Calculated properties

At the r2SCAN+rVV10 level, Sc$_3$MgPtP$_5$ in P6$_3$mc shows a unit-cell volume of 731.6 Å³, a number of formula units Z of 4 and a volume per atom of 18.29 Å³. According to r2SCAN, Sc$_4$Pt$_2$In$_5$ in P2/m has a unit-cell volume of 235.9 Å³, a number of atoms in the cell of 11 and a volume per atom of 21.45 Å³. At the LDA level, InGa2Al3N6 in Cm shows a unit-cell volume of 271.6 Å³ and a number of atoms in the cell of 24. At the rMS-RPBEl level, wurtzite InAs shows a unit-cell volume of 116.8 Å³ and a number of atoms in the cell of 4.